Computed values

Within SevenNet-l3i5 (machine-learned potential), orthorhombic Hf1 Ru2 W1 (Pmmm) is found to have a cell volume (Z = 1) of 65.39 Å³. Within PET-OMat-S (machine-learned potential), tetragonal La1 Mg1 Rh1 Si2 (I-4m2) is found to have a cell volume (Z = 2) of 189.7 Å³ and a volume per atom of 18.97 Å³. rhombohedral Ag4 In1 Sc2 (R-3m) was studied in r2SCAN, where its cell volume (hexagonal axes) equals 404.2 Å³ and its number of formula units Z equals 3. Within r2SCAN, orthorhombic Ag1 O6 Pt3 (Cmmm) is found to have a cell volume (20 atoms) of 235.4 Å³. cubic Ca3 O4 V1 (Pm-3m) was studied in revPBE, where its cell volume equals 107.0 Å³, its number of atoms in the cell equals 8 and its volume per atom equals 13.38 Å³. Within MACE-MPA-0 (machine-learned potential), delafossite YCuO₂ (R-3m) is found to have a cell volume (hexagonal axes, Z = 3) of 191.0 Å³. Within r2SCAN, orthorhombic Al1 Mn1 Pb2 S5 (Cmc2₁) is found to have a cell volume of 814.3 Å³ and a number of atoms in the cell of 36. monoclinic Ge1 Hf1 N4 Si1 (Cm) was studied in PET-OMat-S+D3(BJ) (machine-learned potential), where its cell volume equals 300.7 Å³ and its number of atoms in the cell equals 28. tetragonal PbTiO3 (P4mm) was studied in PBE (remark: doubtful: it relaxed to a cell whose proportions differ from the given one's by over 8%), where its cell volume equals 70.55 Å³ and its number of formula units Z equals 1. Within SevenNet-0 (machine-learned potential), orthorhombic O5 Rb1 Sr2 Ta1 (Immm) is found to have a cell volume (Z = 2) of 297.1 Å³ and a volume per atom of 16.51 Å³. orthorhombic O2 Si1 (C222₁) was studied in BKS (force field), where its cell volume (24 atoms) equals 355.4 Å³ and its volume per atom equals 14.81 Å³. monoclinic Cu1 Mg2 Se6 (P2₁/c) was studied in r2SCAN+rVV10, where its cell volume (Z = 2) equals 384.7 Å³ and its volume per atom equals 21.37 Å³. cubic Ge1 O8 Zr3 (P-43m) was studied in SevenNet-l3i5 (machine-learned potential), where its cell volume (Z = 1) equals 134.6 Å³ and its volume per atom equals 11.22 Å³. tetragonal Al2 Mg1 Sb4 Sn1 (I-4) was studied in r2SCAN+rVV10, where its cell volume (16 atoms) equals 504.8 Å³ and its volume per atom equals 31.55 Å³. Within PET-OMat-S (machine-learned potential), tetragonal Cu2 Li1 Na1 Se2 (P4mm) is found to have a cell volume of 108.1 Å³ and a number of atoms in the cell of 6. Within HSEsol, monoclinic Ca1 O6 V2 (C2/m) is found to have a cell volume (Z = 2) of 259.9 Å³. tetragonal Ce5 Mg41 (I4/m) was studied in r2SCAN, where its cell volume (Z = 2) equals 2259 Å³. Within LDA, tetragonal Ga2 Mn1 O4 (I-4) is found to have a cell volume (14 atoms) of 183.2 Å³. tetragonal Mn1 Mo2 Ru4 Sn1 (P4/mmm) was studied in r2SCAN, where its cell volume (Z = 1) equals 119.4 Å³. Within vdW-DF-cx, paraelectric LiNbO3 (R-3c) is found to have a cell volume (hexagonal axes, 30 atoms) of 322.9 Å³. Within MACE-MPA-0 (machine-learned potential), SnGe7 (Pmm2) is found to have a cell volume (16 atoms) of 397.2 Å³. rhombohedral Al1 Au1 N2 (R3m) was studied in rev-vdW-DF2, where its cell volume (hexagonal axes) equals 150.1 Å³, its number of atoms in the cell equals 12 and its volume per atom equals 12.51 Å³. Ti4Co9Al3 (I4/mmm) was studied in r2SCAN, where its cell volume equals 394.6 Å³, its number of formula units Z equals 2 and its volume per atom equals 12.33 Å³. ZnCd5Se3S3 (Pm) was studied in Stillinger-Weber (force field), where its cell volume equals 304.6 Å³ and its number of formula units Z equals 1. Within r2SCAN+U, rhombohedral Ba1 Fe1 O8 S2 (R-3) is found to have a cell volume (hexagonal axes) of 464.4 Å³ and a number of formula units Z of 3. tetragonal Ge1 O2 Zn1 (P4/nmm) was studied in rev-vdW-DF2, where its cell volume (Z = 2) equals 108.9 Å³. orthorhombic Co8 Fe3 Ir3 (Cmmm) was studied in PBEsol, where its cell volume (28 atoms) equals 319.2 Å³. Within rev-vdW-DF2, anatase TiO₂ is found to have a cell volume of 138.4 Å³, a number of formula units Z of 4 and a volume per atom of 11.54 Å³. Within r2SCAN+rVV10, Rb2CuRhF6 (Fm-3m) is found to have a cell volume of 563.6 Å³ and a number of formula units Z of 4. tetragonal Hf1 S4 Zr1 (P-4m2) was studied in vdW-DF-C09, where its cell volume equals 120.4 Å³ and its number of formula units Z equals 1. Within r2SCAN+rVV10, CsBiCuCl6 (C2) is found to have a cell volume (18 atoms) of 592.6 Å³ and a volume per atom of 32.92 Å³. orthorhombic Fe1 Mn1 Re6 (Cmcm) was studied in PBEsol, where its cell volume equals 434.9 Å³ and its number of formula units Z equals 4.